DFT results

[PBE] K2Cu2SnSe4 in Ibam: crystal density = 4.38 g/cm^3, energy above the convex hull of competing phases = 22 meV per atom, cohesive energy per atom = 3.12 eV atom⁻¹
[PBE0] strontium titanium tin oxide Sr₂TiSnO₆ in I4/m, -4.5% biaxial strain parallel to (100): theoretical Eg (direct) = 5.839 eV